First-principles data

With r2SCAN, we obtain for Cs3Ag3P2 [P63/mmc] a cell volume of 532.2 Å³ and a number of formula units Z of 2.
With PBEsol, we obtain for Ti2Co2Cu2GaAl [P-4m2] a cell volume of 100.7 Å³ and a number of atoms in the cell of 8.
Calculations on Sr3Ga2O6 [I4/mmm] with r2SCAN+rVV10 yield a cell volume of 296.1 Å³ and a number of atoms in the cell of 22.
Calculations on wurtzite boron phosphide with r2SCAN yield a cell volume (4 atoms) of 46.55 Å³ and a volume per atom of 11.64 Å³.
With MACE-MPA-0 (machine-learned potential), we obtain for Pb2NbSnO6 [P4mm] (remark: doubtful: it relaxed to a cell whose proportions differ from the given one's by over 8%) a cell volume of 155.6 Å³, a number of atoms in the cell of 10 and a volume per atom of 15.56 Å³.
With r2SCAN+U, we obtain for FrCuNiF6 [Imma] a cell volume (36 atoms) of 537.1 Å³ and a volume per atom of 14.92 Å³.
Calculations on K3GaP2O8 [C2/m] with PBEsol yield a cell volume of 366.5 Å³ and a number of formula units Z of 2.
Calculations on Sr2SeBr2 [R-3m] with vdW-DF-C09 yield a cell volume (hexagonal axes) of 497.8 Å³ and a number of formula units Z of 3.
Calculations on LiCm5S8 [I-4] with r2SCAN yield a cell volume of 604.8 Å³ and a number of atoms in the cell of 28.
Calculations on orthorhombic ZnGeN2 [Pna21] with r2SCANh yield a cell volume of 180.3 Å³ and a number of atoms in the cell of 16.
Calculations on B4PBiSb2 [Pmm2] with r2SCAN yield a cell volume (8 atoms) of 135.3 Å³ and a volume per atom of 16.91 Å³.
With HSE06, we obtain for RbNa2CuS2 [I4/mmm] a cell volume (Z = 2) of 329.1 Å³.
Calculations on Ir4AlGa3 [Im-3m] with PBE yield a cell volume of 226.5 Å³ and a number of atoms in the cell of 16.
With SCAN, we obtain for chromium gallium carbide [P63/mmc] a cell volume of 93.92 Å³ and a number of atoms in the cell of 8.
Calculations on Nb4WCN4 [Amm2] with r2SCAN yield a cell volume (Z = 2) of 215.4 Å³.
With PBE+U, we obtain for K4MgFe3F12 [Cmmm] a cell volume of 574.8 Å³ and a number of atoms in the cell of 40.
With r2SCAN+U, we obtain for K3LiMn2Cl9 [P-3m1] a cell volume of 363.4 Å³ and a number of formula units Z of 1.
With PET-OMAD-S (machine-learned potential), we obtain for ReB2-type tungsten diboride [P63/mmc] a cell volume of 56.27 Å³, a number of formula units Z of 2 and a volume per atom of 9.379 Å³.
Calculations on Sc3SiN [P4/mbm] with r2SCAN yield a cell volume (10 atoms) of 162.9 Å³.
Calculations on NbCo3Ni2 [P4/mmm] with MACE-MPA-0 (machine-learned potential) yield a cell volume (6 atoms) of 73.23 Å³.
Calculations on Li2Ta2N3 [P63/mmc] with r2SCAN yield a cell volume (14 atoms) of 134.3 Å³ and a volume per atom of 9.590 Å³.
With TPSS, we obtain for ZrTaNb [P3m1] a cell volume of 58.04 Å³ and a number of formula units Z of 1.
With PBEsol, we obtain for half-Heusler LiMgBi a cell volume (12 atoms) of 312.1 Å³.
Calculations on AuCoS2 [P2/c] with PBEsol yield a cell volume of 128.0 Å³ and a number of formula units Z of 2.
With PET-MAD-S 1.6 (machine-learned potential), we obtain for Pd3TeSe5 [P31m] a cell volume of 192.7 Å³ and a number of formula units Z of 1.
Calculations on WReP4 [Cm] with PBE yield a cell volume of 176.6 Å³ and a number of formula units Z of 2.
Calculations on Ba4FeO5 [Pmmm] with HSE06 yield a cell volume (Z = 2) of 379.6 Å³.
Calculations on HfPd2Cd [Fm-3m] with r2SCAN yield a cell volume (16 atoms) of 276.6 Å³.
With PET-OMat-S (machine-learned potential), we obtain for Tl4GaAlSb6 [Pm] a cell volume of 430.4 Å³ and a number of atoms in the cell of 12.
With PET-OMAD-S (machine-learned potential), we obtain for LaRhSn3 [I4mm] a cell volume of 243.2 Å³ and a number of atoms in the cell of 10.
Calculations on MgCdSeTe [R3m] with PET-OMAD-S (machine-learned potential) yield a cell volume (hexagonal axes) of 363.3 Å³ and a number of formula units Z of 3.
Calculations on strontium titanate [R3m] with rigid-ion Morse (force field) (remark: doubtful) yield a cell volume (hexagonal axes, 15 atoms) of 181.1 Å³ and a volume per atom of 12.07 Å³.